Calculated properties

We ran r2SCAN on orthorhombic CCe2ClN3 in Cmmm, no. 65 (at T = 300 K) and found that its v_median of heat carriers along the axis of largest κ is 1.9 km/s and its median phonon scattering time for heat-carrying modes in the direction of best heat conduction is 5.3 ps.
We ran r²SCAN+U on triclinic F2FeO8P2V in P-1, no. 2 (at T = 600 K) and found that its κ-weighted median phonon group velocity for transport along the least conductive direction is 1.7 km/s and its median lifetime of heat-carrying phonons along the direction of lowest thermal conductivity is 1.3 ps.
We ran r²SCAN+rVV10 on monoclinic Ba2CaIn2P4 in C2/m, no. 12 (at T = 300 K) and found that its v_median of heat carriers along the axis of largest κ is 1.6 km/s and its median phonon scattering time for heat-carrying modes in the direction of best heat conduction is 9.9 ps.
We ran r²SCAN+rVV10 on rhombohedral gallium monotelluride in R3m, no. 160 (at T = 300 K) and found that its κ-weighted median phonon group velocity for transport along the least conductive direction is 0.86 km/s and its median lifetime of heat-carrying phonons along the direction of lowest thermal conductivity is 88 ps.
We ran r²SCAN+rVV10 on monoclinic BiInS2Se in P21/m, no. 11 (at T = 300 K) and found that its κ-weighted median phonon group velocity for transport along the least conductive direction is 1.1 km/s and its median lifetime of heat-carrying phonons along the direction of lowest thermal conductivity is 30 ps.
When orthorhombic CsSe3YZn in Cmcm, no. 63 (at T = 600 K) is calculated with r²SCAN+rVV10, the κ-weighted median phonon group velocity for transport along the least conductive direction is 1.1 km/s and the median lifetime of heat-carrying phonons along the direction of lowest thermal conductivity is 7.0 ps.
When calcium ferrite-type magnesium aluminium oxide in Pnma, no. 62 (at T = 600 K) is calculated with r2SCAN, the κ-weighted median phonon group velocity for transport along the least conductive direction is 3.5 km/s and the median lifetime of heat-carrying phonons along the direction of lowest thermal conductivity is 1.8 ps.
We ran r2SCAN on tetragonal CuMgO2 in I41/amd, no. 141 (at T = 600 K) and found that its v_median of heat carriers along the axis of largest κ is 3.0 km/s and its median phonon scattering time for heat-carrying modes in the direction of best heat conduction is 6.1 ps.